Crystal	Space group	Case	Method	Remark	Result
BaPdPtO6	P312	at 300 K	DFT-r2SCAN	-	phonon thermal conductivity in the a direction inside one 100 nm grain 5.8 W/m-K; intragrain lattice thermal conductivity along b for a grain size of 100 nm 5.8 W/m-K; c-axis lattice thermal conductivity of a single 100 nm grain 2.1 W/m-K
BaCa2Rh	Cmcm	-	DFT-r2SCAN	-	cell volume per atom 34.2 A^3/atom
Ba₂Sr₂MnFeTaWO₁₂	Cc	double counting: following, kelvin: 600	PBEsol+DMFT at 600 K	-	magnetic-ion contribution to the states at the poorer edge of the DMFT gap (0 if there is no gap or a wide band sets it) 0.00 %
CaCu4Sn2	I4/mcm	-	DFT-r2SCAN	-	mean atoms-in-molecules (AIM) charge on Ca 1.40 e; mean atoms-in-molecules (AIM) charge on Cu -0.27 e; mean atoms-in-molecules (AIM) charge on Sn -0.17 e
tetragonal calcium titanium oxide perovskite	-	-	DFT-r2SCAN	-	conduction-band density-of-states effective mass 4.8 m0; 300 K effective density of conduction-band states NC 2.6e+20 cm⁻³; CB1–CB2 separation 0.00 eV; mh* 2.1 m0; density of states effective mass of holes 7.6 m0; effective density of states in the valence band at room temperature 5.3e+20 cm⁻³
LaCeAl₂O₆	R32	-	r2SCAN+U	-	depth of the other spin channel's band edge below the valence band maximum 2.17 eV; energy separation between the spin-up and spin-down conduction band minima 0.29 eV
Mg3NiGa3	C2/m	-	DFT-r2SCAN	-	enthalpy of formation -0.23 eV per atom
α-strontium orthophosphate	-	chlorine at the oxygen position, Wyckoff position 6c at (0, 0, 0.33), growth conditions giving the defect its lowest formation energy	r2SCAN with HSE06 band edges	-	E_f(q = +1, EF = E_VBM) -0.59 eV; E_f(q = 0, EF = E_VBM) 4.30 eV; E_f(q = -1, EF = E_VBM) 8.87 eV
delafossite copper(I) gallium oxide	-	-	DFT-r2SCAN	-	strongest infrared line wavenumber 388 1/cm; maximum IR mode intensity 1377 km/mol; total infrared intensity 2116 km/mol; highest polar longitudinal optical phonon frequency 755 1/cm
Bi5Fe2O12	C2/m	-	r2SCAN+U	-	mean force-constant self-term for Bi 197 N/m; mean force-constant self-term for Fe 224 N/m; mean force-constant self-term for O 124 N/m
Ba₂CaCuMn₂F₁₄	C2/c	at 300 kelvin	r2SCAN+U	-	lattice thermal conductivity 1.2 W/m-K; κL (isotopically pure) 1.2 W/m-K; lattice contribution to the thermal conductivity with 100 nm grains 1.1 W/m-K; phonon thermal diffusivity Dph 0.46 mm²/s; isochoric heat capacity Cv 2.61 MJ/(m³ K); heat-capacity-weighted anharmonic linewidth (% of frequency) 4.3
Li₄IrO₄	C2/m	-	DFT-r2SCAN	-	cell volume per atom 11.2 A^3/atom
Pd2Cu3In3	P-62m	-	SCAN	doubtful: it includes the strain energy of another functional's geometry	enthalpy of formation -0.18 eV per atom
Cmc21 SrBi2Ta2O9(100) on Pnma CaSnO3(010)	-	-	r2SCAN+rVV10 with HSE06 band edges	-	valence band discontinuity ΔEv (positive if higher in the film) 0.644 eV; conduction band discontinuity ΔEc (positive if higher in the film) 0.171 eV
C₄H₄CdN₁₀	Pbcn	at 300 kelvin	r2SCAN+rVV10	-	cutoff frequency for 90% of the phonon heat transport in 100 nm grains 141 1/cm
dicopper trioxide	Fdd2	fluorine at the oxygen position, 8a site at x = 0, y = 0, z = 0.08, in equilibrium with the competing phases the host would decompose into	r2SCAN with HSE06 band edges	further charges may be stable	midgap formation energy -0.25 eV
CoGe2	C2/m	-	LAK	doubtful: it includes the strain energy of another functional's geometry	energy difference ΔE with respect to the I4/mcm phase -18.84 meV per atom
CsTl₃Br₆	P2₁/c	-	r2SCAN+rVV10	-	hull distance 47 meV per atom; atomization energy per atom 2.69 eV per atom; D_calc 5.59 g/cm^3; formation energy with SOC -0.978 eV per atom
MgSiAsP	Cc	free holes	HSE06 with spin–orbit coupling	-	(PF/τ)_max (300 K) 25 ×10¹⁰ W/(m K² s); (PF/τ)_max (600 K) 51 ×10¹⁰ W/(m K² s); (PF/τ)_max (900 K) 63 ×10¹⁰ W/(m K² s)
Y₂O(CN₂)₂	C2/c	-	DFT-r2SCAN	-	maximum phonon frequency 2152 1/cm; maximum ωLO(Γ) 2152 1/cm; first moment of the normalized phonon density of states 539 1/cm; Debye temperature from the mean phonon frequency 1033 K; max. phononic bandgap width 729 1/cm; phonon zero-point energy EZP 100.2 meV per atom
MgCd₂ZnSe₄	I4̄	selenium vacancy defect, at the chemical potential limit most favorable to the defect	r2SCAN+rVV10 with HSE06 band edges	further charges may be stable	E_f(q = +2, EF = E_VBM) -0.45 eV; E_f(q = 0, EF = E_VBM) 1.69 eV
double perovskite Ca₂CrTaO₆	-	-	r2SCAN+U	-	C46 -0.4 GPa
PdAgAu₂	Fm3̄m	-	DFT-r2SCAN	-	interband ε2 at 0.5 eV 86; interband ε2 at 0.75 eV 21; interband ε2 at 1 eV 11; interband ε2 at 1.25 eV 12; interband ε2 at 1.5 eV 12; interband ε2 at 2 eV 13
CaCu₅Si₂	Immm	-	DFT-r2SCAN	-	plasma frequency 5.75 eV; root mean square (RMS) electron velocity on the Fermi surface 7.26 ×10⁵ m/s; ρ0λ product 11.2 ×10⁻¹⁶ Ω m²; minimum plasma frequency 5.41 eV; largest principal plasma frequency 6.08 eV; ρ0λ along the best axis 10.1 ×10⁻¹⁶ Ω m²